- monoclinic CuGe2As3 [Cc, no. 9]: vdW-DF-cx total magnetization per formula unit 0.00 μ_B
- orthorhombic OsLa2C2 [Pnma, no. 62]: r2SCAN total spin moment 0.00 μB/formula unit
- orthorhombic VBaNaO4 [Cmcm, no. 63]: r2SCAN total magnetic moment 0.00 μB per formula unit
- orthorhombic Cu3SeF8 [C222, no. 21]: r2SCAN (remark: another spin order may be lower) net magnetic moment 1.00 μB/formula unit
- triclinic V2Y5O12 [P-1, no. 2]: r2SCAN+U magnetic moment 0.00 μB per formula unit
- tetragonal WSi2 [I4/mmm]: r2SCAN magnetic moment 0.00 μB/formula unit
- orthorhombic Sn11Ni4Li9 [Cmmm, no. 65]: r2SCAN total spin moment 0.00 μB/formula unit
- tetragonal Bi2Sc4O [I4/mmm, no. 139]: r2SCAN total magnetization 0.00 μB per formula unit